## Cu5Pt (P2/m)
MACE-MPA-0 (machine-learned potential) results
unit cell volume: 76.58 Å³
number of formula units Z: 1
volume per atom: 12.76 Å³

## Ge3Sb4 (P63/m)
DFT-PBEsol results
unit cell volume (Z = 2): 455.9 Å³

## dichromium carbide (Cr2C) (P-31m)
MACE-MPA-0 (machine-learned potential) results
unit cell volume: 87.10 Å³
number of formula units Z: 3

## SnSiO4 (Pmmm)
rigid-ion Morse (force field) results
unit cell volume: 122.0 Å³
number of formula units Z: 2